CaPdAu3 [Cmcm] was studied in r²SCAN, where its absorption of a small sphere in water (400 to 700 nm) equals 22 μm²/μm³ and its absorption of a small sphere in water (700 to 1350 nm) equals 5.3 μm²/μm³. TaW2 [Fmmm] was studied in r²SCAN, where its absorption of a small sphere in water (400 to 700 nm) equals 12 μm²/μm³ and its absorption of a small sphere in water (700 to 1350 nm) equals 4.5 μm²/μm³. Within r²SCAN, YPd4Zn3 [R-3m] is found to have an absorption of a small sphere in water (400 to 700 nm) of 26 μm²/μm³ and an absorption of a small sphere in water (700 to 1350 nm) of 4.0 μm²/μm³. Sn3AsTe2 [I4/mmm] was studied in r²SCAN+rVV10, where its absorption of a small sphere in water (400 to 700 nm) equals 8.5 μm²/μm³ and its absorption of a small sphere in water (700 to 1350 nm) equals 2.0 μm²/μm³. LaCoGa2 [Cmcm] was studied in r²SCAN, where its absorption of a small sphere in water (400 to 700 nm) equals 14 μm²/μm³ and its absorption of a small sphere in water (700 to 1350 nm) equals 5.7 μm²/μm³. BaMgSb2 [P4/nmm] was studied in r²SCAN+rVV10, where its absorption of a small sphere in water (400 to 700 nm) equals 8.7 μm²/μm³ and its absorption of a small sphere in water (700 to 1350 nm) equals 16 μm²/μm³. Ca2PtZn6 [P-3m1] was studied in r²SCAN, where its absorption of a small sphere in water (400 to 700 nm) equals 19 μm²/μm³ and its absorption of a small sphere in water (700 to 1350 nm) equals 3.6 μm²/μm³. Ba2Zn2In [C2/m] was studied in r²SCAN, where its absorption of a small sphere in water (400 to 700 nm) equals 20 μm²/μm³ and its absorption of a small sphere in water (700 to 1350 nm) equals 6.6 μm²/μm³. Within r²SCAN+rVV10, AuTe2Se [C2/m] is found to have an absorption of a small sphere in water (400 to 700 nm) of 9.9 μm²/μm³ and an absorption of a small sphere in water (700 to 1350 nm) of 1.9 μm²/μm³. Within r²SCAN, BaMg2In4Ga [R-3m] is found to have an absorption of a small sphere in water (400 to 700 nm) of 9.9 μm²/μm³ and an absorption of a small sphere in water (700 to 1350 nm) of 2.3 μm²/μm³. Within r²SCAN, LaPd4In2Al [R-3m] is found to have an absorption of a small sphere in water (400 to 700 nm) of 30 μm²/μm³ and an absorption of a small sphere in water (700 to 1350 nm) of 3.8 μm²/μm³. Within r²SCAN, 9R elemental sodium is found to have an absorption of a small sphere in water (400 to 700 nm) of 193 μm²/μm³ and an absorption of a small sphere in water (700 to 1350 nm) of 1.1 μm²/μm³. HfZr3C2Te2 [P3m1] was studied in r²SCAN, where its absorption of a small sphere in water (400 to 700 nm) equals 18 μm²/μm³ and its absorption of a small sphere in water (700 to 1350 nm) equals 6.0 μm²/μm³. Within r²SCAN, HfTiIn2 [P4/mmm] is found to have an absorption of a small sphere in water (400 to 700 nm) of 14 μm²/μm³ and an absorption of a small sphere in water (700 to 1350 nm) of 6.1 μm²/μm³. In5SnBi [P4/mmm] was studied in r²SCAN, where its absorption of a small sphere in water (400 to 700 nm) equals 7.2 μm²/μm³ and its absorption of a small sphere in water (700 to 1350 nm) equals 1.5 μm²/μm³. Within r²SCAN, Ca4InGe3 [Pmm2] is found to have an absorption of a small sphere in water (400 to 700 nm) of 11 μm²/μm³ and an absorption of a small sphere in water (700 to 1350 nm) of 6.5 μm²/μm³.